DFT results

P-3m1 PtSe2(0001) deposited on F-43m BN(110)
functional: r²SCAN+rVV10
minimum atom–atom distance between film and substrate: 3.34 angstrom
interface dipole Δ: 0.145 eV

InGaSe2Te (space group Cm)
functional: optPBE-vdW
Voigt–Reuss–Hill shear modulus: 10.58 GPa
E_VRH: 27.95 GPa
ν (Hill average): 0.321

RbKHgSb (space group P-6m2)
functional: SevenNet-l3i5 (machine-learned potential)
Voigt–Reuss–Hill shear modulus: 4.49 GPa
E_VRH: 12.22 GPa
elastic stiffness c11: 20.51 GPa
elastic stiffness c12: 14.81 GPa
elastic stiffness c13: 10.88 GPa
elastic stiffness c33: 19.10 GPa

YAlCO (space group P63mc)
functional: r²SCAN
remark: signs depend on the cell's orientation
lattice-mediated part of the Pockels coefficient r33: 4.55 pm/V
lattice-mediated part of the Pockels coefficient r51: -0.66 pm/V
lattice-mediated part of the Pockels coefficient r13: 0.07 pm/V

BaSr3Ti4O12 (space group I4mm)
functional: r²SCAN
rate of change of the band gap with pressure: 5.3 meV/GPa
calculated hydrostatic deformation potential of the gap (dE_g/dlnV): -0.77 eV
hydrostatic bulk modulus: 146 GPa

Cd2Ge2AsP3 (space group C2), holes in the valence band
functional: r²SCAN with spin–orbit coupling
remark: The undoped crystal's own electrons and holes change the coefficient by 10 μV/K or more up to 10¹⁸ per cm³ at 900 K, and the second set's often at heavier doping and lower temperature too. Those values hang on the gap, and on giving electrons and holes the same relaxation time. r2SCAN usually makes a gap too narrow. HSE06 gives these bands a gap of 1.34 eV
maximum power factor per unit relaxation time (PF/τ) at room temperature: 10 ×10¹⁰ W/(m K² s)
maximum power factor per unit relaxation time (PF/τ) at 600 K: 34 ×10¹⁰ W/(m K² s)
maximum power factor per unit relaxation time (PF/τ) at 900 K: 58 ×10¹⁰ W/(m K² s)

Ba2Pd8P (space group Amm2)
functional: r²SCAN
ΔHf: -0.59 eV atom⁻¹

Nb4MnRu3 (space group P4/mmm)
functional: r²SCAN
magnetization M: 0.00 μB per atom

Ti3Al5 (space group Pmmm)
functional: r²SCAN
density of states at the Fermi level: 0.52 per eV per atom

orthorhombic LaScO3 (space group Pnma), holes
functional: r²SCAN with spin–orbit coupling
maximum power factor per unit relaxation time (PF/τ) at room temperature: 16 ×10¹⁰ W/(m K² s)
maximum power factor per unit relaxation time (PF/τ) at 900 K: 27 ×10¹⁰ W/(m K² s)

Ti3NbO8 (space group P2/m)
functional: r²SCAN+U
ρ × λ (worst axis): 61.0 ×10⁻¹⁶ Ω m²
spin polarisation of the current: 44 %

PuPt (space group Pm-3m)
functional: r²SCAN
average DOS within approximately ±0.2 eV of the Fermi level: 3.799 states/eV per atom
mean carrier speed at the Fermi energy: 1.307 10⁵ m/s
spin polarization near the Fermi level: 90.93 %
maximum spin magnetic moment on a single atom: 5.356 μB
E − E(Cmcm): 270.4 meV per atom

Sr2Bi2Te5 (space group P-3m1)
functional: r²SCAN and r²SCAN+rVV10
low-frequency dielectric constant: 32.1

Ag2SO4 (space group I-42m), holes
functional: HSE06 with spin–orbit coupling
S at carrier concentration 1e+18 cm⁻³ and T = 300 K: 503 μV/K
S at carrier concentration 1e+19 cm⁻³ and T = 300 K: 307 μV/K
S at carrier concentration 1e+20 cm⁻³ and T = 300 K: 130 μV/K
S at carrier concentration 1e+21 cm⁻³ and T = 300 K: 34 μV/K

Sc(IO3)3 (space group R-3), conduction electrons
functional: r²SCAN with spin–orbit coupling
S at carrier concentration 1e+18 cm⁻³ and T = 300 K: -707 μV/K
S at carrier concentration 1e+19 cm⁻³ and T = 300 K: -509 μV/K
S at carrier concentration 1e+20 cm⁻³ and T = 300 K: -312 μV/K
S at carrier concentration 1e+21 cm⁻³ and T = 300 K: -120 μV/K

CuAlTeS (space group Cc)
functional: r²SCAN
ΔE_hull: 45 meV per atom
cohesive energy of the solid: 3.83 eV atom⁻¹
crystal density: 4.62 g/cm³
formation energy with SOC: -0.647 eV atom⁻¹